Calculated properties

Cs2CaI3Br (Immm) by r2SCAN+rVV10 shifted to the HSE06 gap → refractive index at long wavelengths 1.77, electronic permittivity 3.13, refractive index at 589 nm 1.81, birefringence at long wavelengths 0.024, birefringence at 589 nm 0.028, Abbe number 27
LiGdMnO3 (Cmcm) by r2SCAN+U shifted to the HSE06 gap → refractive index at long wavelengths 2.04, electronic permittivity 4.15, refractive index at 589 nm 2.10, birefringence at long wavelengths 0.041, birefringence at 589 nm 0.034, onset of direct absorption at 1 per μm 2.96 eV
LiZnPdF6 (P42nm) by r2SCAN shifted to the HSE06 gap → refractive index at long wavelengths 1.71, electronic permittivity 2.91, refractive index at 589 nm 1.76, birefringence at long wavelengths 0.019, birefringence at 589 nm 0.009, onset of direct absorption at 1 per μm 2.41 eV
NiNpMoO6 (P-31c) by r2SCAN+U shifted to the HSE06 gap → refractive index at long wavelengths 2.80, electronic permittivity 7.83, refractive index at 589 nm 3.06, birefringence at long wavelengths 0.064, birefringence at 589 nm 0.456, onset of direct absorption at 1 per μm 1.33 eV
Y3Au3Bi4 (I-43d) by r2SCAN shifted to the HSE06 gap + spin-orbit coupling → refractive index at long wavelengths 5.35, electronic permittivity 28.6, refractive index at 589 nm 4.64, onset of direct absorption at 1 per μm 0.78 eV, computed onset above band gap 0.22 eV, onset of direct absorption at 10 per μm 0.99 eV
rubidium metasilicate (P21/c) by r2SCAN shifted to the HSE06 gap → refractive index at long wavelengths 1.57, electronic permittivity 2.45, refractive index at 589 nm 1.58, birefringence at long wavelengths 0.009, birefringence at 589 nm 0.009, Abbe number 62
CsPdHBr6 (P-1) by r2SCAN+rVV10 shifted to the HSE06 gap → refractive index at long wavelengths 2.63, electronic permittivity 6.92, refractive index at 589 nm 2.97, birefringence at long wavelengths 0.609, birefringence at 589 nm 1.032, onset of direct absorption at 1 per μm 1.51 eV
NaCu3ZrTe4 (P-43m) by r2SCAN+rVV10 shifted to the HSE06 gap → refractive index at long wavelengths 2.65, electronic permittivity 7.04, refractive index at 589 nm 2.95, onset of direct absorption at 1 per μm 2.80 eV, computed onset above band gap 0.46 eV, onset of direct absorption at 10 per μm 3.04 eV
Rb3GdSi2O7 (P63/mmc) by r2SCAN shifted to the HSE06 gap → refractive index at long wavelengths 1.66, electronic permittivity 2.75, refractive index at 589 nm 1.67, birefringence at long wavelengths 0.001, birefringence at 589 nm 0.001, Abbe number 58
Sr3InP3 (Cmce) by r2SCAN+rVV10 shifted to the HSE06 gap → refractive index at long wavelengths 2.75, electronic permittivity 7.55, refractive index at 589 nm 3.18, birefringence at long wavelengths 0.051, birefringence at 589 nm 0.199, onset of direct absorption at 1 per μm 1.87 eV
Fr2LiScF6 (Fm-3m) by r2SCAN shifted to the HSE06 gap → refractive index at long wavelengths 1.57, electronic permittivity 2.46, refractive index at 589 nm 1.58, Abbe number 85, onset of direct absorption at 1 per μm 8.81 eV, computed onset above band gap 0.00 eV
Ba2SrBN3 (P4/mmm) by r2SCAN shifted to the HSE06 gap → refractive index at long wavelengths 2.26, electronic permittivity 5.12, refractive index at 589 nm 2.47, birefringence at long wavelengths 0.517, birefringence at 589 nm 0.609, onset of direct absorption at 1 per μm 1.95 eV